First-principles data

Task: estimate the PBE+U result for LuCo7O12 (space group Immm) (remark: another spin order may be lower).
Answer: total magnetization 2.0 μB per formula unit

Task: estimate the r2SCAN+rVV10 result for Ca₃TeSe₂ (space group No. 194).
Answer: total spin moment 0.00 μB per formula unit